Calculated properties

Q: What does r2SCAN meta-GGA give for cementite-type Fe3B?
A: The unit cell volume is 159.0 Å³ and the number of atoms in the cell is 16.

Task: estimate the r2SCAN meta-GGA result for Ge1 Te1 Zr1 [P4/nmm, tetragonal].
Answer: unit cell volume 143.2 Å³ and number of atoms in the cell 6